ScAl3N4 in P3m1 by DFT-HSE06 -> net moment 0.00 μB per atom